Calculated properties

CsErZnTe3 in #63 by r²SCAN+rVV10 -> conventional cell volume 845.0 Å³, number of formula units Z 4